Calculated properties

r2SCAN predicts that Cs$_8$PbMg$_3$(SeO$_4$)$_8$·24H$_2$O (P$\bar{1}$, triclinic) has a unit cell volume of 1574 Å³, a number of formula units Z of 1 and a volume per atom of 12.69 Å³.
GFN1-xTB (tight binding) predicts that InGaN2 (P3m1) has a unit cell volume of 119.7 Å³, a number of formula units Z of 2 and a volume per atom of 14.96 Å³.
r2SCAN predicts that NbB4 (C2/m) has a unit cell volume of 91.17 Å³ and a number of formula units Z of 2.
MACE-MPA-0 (machine-learned potential) predicts that CdZnSiO$_4$ (Imma, orthorhombic) has a unit cell volume of 312.5 Å³, a number of atoms in the cell of 28 and a volume per atom of 11.16 Å³.
r2SCAN gives SrCa$_3$Sb$_2$O (Imm2, orthorhombic) a unit cell volume of 381.5 Å³ and a number of formula units Z of 2.
r2SCAN gives TaFe$_6$Al$_5$ (P2/m, monoclinic) a unit cell volume of 151.0 Å³ and a number of atoms in the cell of 12.
HSE06 predicts that YRh3P (I4mm) has a unit cell volume (Z = 2) of 161.9 Å³.
LDA+SOC predicts that rock-salt SnSe (Fm-3m) has a unit cell volume (8 atoms) of 205.3 Å³ and a volume per atom of 25.66 Å³.
PBEsol gives NaH2OCl (Cmcm) a unit cell volume of 549.5 Å³ and a number of atoms in the cell of 40.
r2SCAN+U gives Cu$_3$GeSi$_2$O$_9$ (Pmma, orthorhombic) a unit cell volume of 351.9 Å³ and a number of atoms in the cell of 30.
PBE predicts that hafnium (Hf) (Cmcm, orthorhombic) has a unit cell volume (4 atoms) of 89.74 Å³.
r2SCAN gives TbPdAs2 (P4/nmm) a unit cell volume (8 atoms) of 156.8 Å³.
r2SCAN+SOC gives Y$_2$ZrN$_3$ (C2/m, monoclinic) a unit cell volume of 163.2 Å³ and a number of atoms in the cell of 12.
r2SCAN+D3(BJ)-ATM gives ZrIn$_2$Ga (I4/mmm, tetragonal) a unit cell volume (Z = 2) of 163.0 Å³ and a volume per atom of 20.37 Å³.
r2SCAN+rVV10 predicts that La$_6$MnTe$_2$ (P$\bar{6}$2m, hexagonal) has a unit cell volume of 286.7 Å³ and a number of atoms in the cell of 9.
MACE-MPA-0 (machine-learned potential) gives Ru$_2$Ni (P$\bar{6}$2m, hexagonal) a unit cell volume (6 atoms) of 77.96 Å³.
Stillinger-Weber (force field) gives Cd$_3$ZnTe$_2$Se$_2$ (C2, monoclinic) a unit cell volume of 468.9 Å³ and a number of atoms in the cell of 16.
r2SCAN gives PbSi6C7 (I-4m2) a unit cell volume (Z = 2) of 315.7 Å³.
PET-OMAD-S (machine-learned potential) gives cubic strontium fluoride a unit cell volume of 190.8 Å³ and a number of atoms in the cell of 12.
LDA gives A15 Nb$_3$Bi a unit cell volume (8 atoms) of 148.4 Å³.
r2SCAN gives Sr$_2$RhTl$_7$ (P4mm, tetragonal) a unit cell volume of 299.5 Å³, a number of atoms in the cell of 10 and a volume per atom of 29.95 Å³.
HSE06 gives CrTi2O5 (C2/c) a unit cell volume of 333.4 Å³ and a number of atoms in the cell of 32.
r2SCAN gives Ti$_5$CuBi$_3$ (P6$_3$/mcm, hexagonal) a unit cell volume of 336.2 Å³ and a number of formula units Z of 2.
r2SCAN predicts that Ni$_3$Au$_2$AgGa$_2$ (Amm2, orthorhombic) has a unit cell volume (Z = 2) of 226.2 Å³ and a volume per atom of 14.14 Å³.